Simulation summary

crystal  space group  theory  result
Si1 Sn2 Ta5  I4/mcm  r2SCAN meta-GGA  tantalum 5d density of states at the Fermi energy per eV per tantalum atom 0.55; tin 5s density of states at the Fermi energy per eV per tin atom 0.014; tin 5p density of states at the Fermi energy per eV per tin atom 0.12; silicon 3p density of states at the Fermi energy per eV per silicon atom 0.062
Hf3 N1  P6_322  r2SCAN meta-GGA  hafnium 5d density of states at the Fermi energy per eV per hafnium atom 0.29; nitrogen 2p density of states at the Fermi energy per eV per nitrogen atom 0.026
Ca3 Ga9 Ni2  Immm  r2SCAN meta-GGA  calcium 3d density of states at the Fermi energy per eV per calcium atom 0.30; nickel 3d density of states at the Fermi energy per eV per nickel atom 0.57; gallium 4s density of states at the Fermi energy per eV per gallium atom 0.029; gallium 4p density of states at the Fermi energy per eV per gallium atom 0.26
Nb1 Pt4 V1  Pmmm  r2SCAN meta-GGA  niobium 4d density of states at the Fermi energy per eV per niobium atom 0.68; vanadium 3d density of states at the Fermi energy per eV per vanadium atom 0.85; platinum 5d density of states at the Fermi energy per eV per platinum atom 0.24
Ag1 As3 Ge2  Cc  r2SCAN meta-GGA  silver 4d density of states at the Fermi energy per eV per silver atom 0.029; germanium 4s density of states at the Fermi energy per eV per germanium atom 0.010; germanium 4p density of states at the Fermi energy per eV per germanium atom 0.015; arsenic 4s density of states at the Fermi energy per eV per arsenic atom 0.005; arsenic 4p density of states at the Fermi energy per eV per arsenic atom 0.069
Ba2 Mg1 Pt3 Sb4  P-4m2  r2SCAN+rVV10  barium 5d density of states at the Fermi energy per eV per barium atom 0.21; platinum 5d density of states at the Fermi energy per eV per platinum atom 0.26; antimony 5s density of states at the Fermi energy per eV per antimony atom 0.026; antimony 5p density of states at the Fermi energy per eV per antimony atom 0.32
Li2YScAg2In2  P-4m2  r2SCAN meta-GGA  yttrium 4d density of states at the Fermi energy per eV per yttrium atom 0.45; scandium 3d density of states at the Fermi energy per eV per scandium atom 0.54; silver 4d density of states at the Fermi energy per eV per silver atom 0.022; indium 5s density of states at the Fermi energy per eV per indium atom 0.002; indium 5p density of states at the Fermi energy per eV per indium atom 0.084
Al4 Cu3 La2 Pt1  P-4m2  r2SCAN meta-GGA  lanthanum 5d density of states at the Fermi energy per eV per lanthanum atom 1.27; lanthanum 4f density of states at the Fermi energy per eV per lanthanum atom 0.081; platinum 5d density of states at the Fermi energy per eV per platinum atom 0.34; copper 3d density of states at the Fermi energy per eV per copper atom 0.14; aluminum 3p density of states at the Fermi energy per eV per aluminum atom 0.61
Cu1 Pt2 Y1  P4/mmm  r2SCAN meta-GGA  yttrium 4d density of states at the Fermi energy per eV per yttrium atom 0.11; platinum 5d density of states at the Fermi energy per eV per platinum atom 0.058; copper 3d density of states at the Fermi energy per eV per copper atom 0.068
Rh2 Si3 Y3  Cmcm  r2SCAN meta-GGA  yttrium 4d density of states at the Fermi energy per eV per yttrium atom 0.51; rhodium 4d density of states at the Fermi energy per eV per rhodium atom 0.57; silicon 3p density of states at the Fermi energy per eV per silicon atom 0.29
Cu1 In2 Mg6  P-62m  r2SCAN meta-GGA  copper 3d density of states at the Fermi energy per eV per copper atom 0.038; indium 5s density of states at the Fermi energy per eV per indium atom 0.050; indium 5p density of states at the Fermi energy per eV per indium atom 0.75
Cu2 Pd1 Pt9  P4/mmm  r2SCAN meta-GGA  palladium 4d density of states at the Fermi energy per eV per palladium atom 0.80; platinum 5d density of states at the Fermi energy per eV per platinum atom 0.90; copper 3d density of states at the Fermi energy per eV per copper atom 0.28
niggliite (PtSn)  -  r2SCAN meta-GGA  platinum 5d density of states at the Fermi energy per eV per platinum atom 0.22; tin 5s density of states at the Fermi energy per eV per tin atom 0.063; tin 5p density of states at the Fermi energy per eV per tin atom 0.35
Rh9 Sb3 Si2 Y3  P-62m  r2SCAN meta-GGA  yttrium 4d density of states at the Fermi energy per eV per yttrium atom 0.34; rhodium 4d density of states at the Fermi energy per eV per rhodium atom 0.39; silicon 3p density of states at the Fermi energy per eV per silicon atom 0.14; antimony 5s density of states at the Fermi energy per eV per antimony atom 0.081; antimony 5p density of states at the Fermi energy per eV per antimony atom 0.25
Ni2PdCu  P4/mmm  r2SCAN meta-GGA  nickel 3d density of states at the Fermi energy per eV per nickel atom 1.01; palladium 4d density of states at the Fermi energy per eV per palladium atom 0.32; copper 3d density of states at the Fermi energy per eV per copper atom 0.20
Sc4FeRh5  P4/mmm  r2SCAN meta-GGA  scandium 3d density of states at the Fermi energy per eV per scandium atom 0.21; iron 3d density of states at the Fermi energy per eV per iron atom 0.63; rhodium 4d density of states at the Fermi energy per eV per rhodium atom 0.23